First-principles data

* Pd2CoNiO4 in P2/m, uniaxial [001] strain of -1.5%: PET-OMat-S (machine-learned potential) strain energy 2.486 meV atom⁻¹, uniaxial tensile stress (negative in compression) -4.791 GPa
* rock-salt CaSe in Fm-3m, +1% biaxial strain in the (001) plane: PET-OMat-S (machine-learned potential) strain energy 1.817 meV atom⁻¹, mean in-plane stress (negative in compression) 1.080 GPa
* Ba3SrNb2O9 in P63/mmc, -2.25% (0001) biaxial strain, out-of-plane dimension fixed: r2SCAN meta-GGA strain energy 13.62 meV atom⁻¹, mean in-plane stress (negative in compression) -5.702 GPa
* ordered Ga0.5Al0.5N in R3m, -1.6% isotropic strain within the (0001) plane: PET-MAD-S 1.6 (machine-learned potential) strain energy 8.554 meV atom⁻¹, mean in-plane stress (negative in compression) -8.099 GPa
* Sn6C5 in C2/m, under +4.5% shear between [010] and [001]: PET-OMat-S (machine-learned potential) strain energy 6.407 meV atom⁻¹, τ 2.906 GPa
* marcasite-type FeSe2, -2.4% isotropic strain within the (100) plane: WC strain energy 18.33 meV atom⁻¹, mean in-plane stress (negative in compression) -7.831 GPa
* LiHg3 in P63/mmc, +2.4% biaxial strain in the (0001) plane: PET-OMat-S (machine-learned potential) strain energy 2.197 meV atom⁻¹, mean in-plane stress (negative in compression) 0.538 GPa
* Janus SnSSe in P3m1, +3% (0001) biaxial strain, out-of-plane dimension fixed: SevenNet-l3i5+D3(BJ) (machine-learned potential) strain energy 16.32 meV atom⁻¹, mean in-plane stress (negative in compression) 3.226 GPa
* Al in Fm-3m, +0.5% biaxial strain in the (110) plane: r2SCAN meta-GGA (remark: doubtful: the k-mesh, or the interpolation on it, may be too coarse) strain energy 0.376 meV atom⁻¹, mean in-plane stress (negative in compression) 0.888 GPa
* CuAu-ordered Ga0.5Al0.5As in P-4m2, uniaxial [001] strain of -2.4%: GFN1-xTB (tight binding) strain energy 2.032 meV atom⁻¹, uniaxial tensile stress (negative in compression) -1.139 GPa
* Sb2SeTe2, atomically thin sheet, biaxial in-plane strain ε = +3.6%: DFT-LDA strain energy 20.13 meV atom⁻¹, average in-plane stress σ_2D (+ tensile, − compressive) 2.793 N/m
* ordered InP0.5As0.5 in P3m1, uniaxial [0001] strain of -0.5%: DFT-LDA strain energy 0.201 meV atom⁻¹, uniaxial tensile stress (negative in compression) -0.520 GPa